Simulation summary

When Ni<sub>2</sub>CuGa in I-4m2 is calculated with GGA-PBEsol, the resistivity times mean free path, ρλ (mean over directions) is 8.466 10⁻¹⁶ Ω m², the resistivity times mean free path, ρλ (in the basal plane) is 10.75 10⁻¹⁶ Ω m², the resistivity times mean free path, ρλ (along c) is 5.939 10⁻¹⁶ Ω m², the Poisson's ratio (Hill average) is 0.349, the longitudinal speed of sound in a polycrystal is 5.458 km/s and the transverse speed of sound in a polycrystal is 2.632 km/s.